Computed values

| compound | space group | case | measured | method | computed band-gap energy [eV] |
|---|---|---|---|---|---|
| KLi2SbS4 | I-42m | - | - | DD-RSH-CAM | 4.28 |
| Sc2CH2 | P-3m1 | +0.5% (0001) biaxial strain | - | rMS-RPBEl | 0.00 |
| LaSH | P-6m2 | - | - | HSE06 | 2.81 |
| 2H-Ag (10-11) surface | - | thickness t = 10.9 Å | bulk Ag (phase not stated): band gap 0 eV (a metal, no gap) | r²SCAN+D3(BJ) | 0.00 |